Simulation summary

In7P6Sb (R3m) by PET-OMAD-S (machine-learned potential) => lowest zone-center optical phonon frequency (negative if imaginary) 23.69 cm⁻¹